DFT results

PBEsol predicts that intermetallic La2Rh2Al (space group C2/c) has a unit cell volume (20 atoms) of 429.6 Å³ and a volume per atom of 21.48 Å³.
MS0 gives intermetallic Zr7Mo (space group P4/mmm) a unit cell volume of 176.6 Å³, a number of formula units Z of 1 and a volume per atom of 22.08 Å³.